Simulation summary

formula  symmetry  system  functional  result
Ca2PbBr6  C2/m  -1.2% biaxial strain in the (001) plane  r²SCAN+D3(BJ)  longest Br–neighbour distance in the first coordination sphere 3.030 angstrom; out-of-plane strain normal to (001) 1.230 %
cesium lead bromide (CsPbBr3)  Cmcm, #63  under biaxial strain of +3.6% in the (010) plane  r2SCAN  longest Br–neighbour distance in the first coordination sphere 3.075 angstrom; out-of-plane strain normal to (010) -5.814 %